In the lab, HgF2 (Fm-3m) shows a formation enthalpy of -105 kcal/mol (298 K). With r²SCAN+D4, we obtain for HgF₂ (mercuric fluoride) [P4/nmm, #129] a formation energy of -1.61 eV per atom.